Computed values

Q: What does derived from AMSET without the carriers' screening of phonons (r2SCAN's bands fitted to HSE06's, with spin-orbit coupling), and from the phonons' Boltzmann equation (r2SCAN+rVV10) give for arsenopyrite-type RuSbTe in P21/c?
A: The peak figure of merit with electrons at 600 K for the lattice scaled from 300 K is 0.233.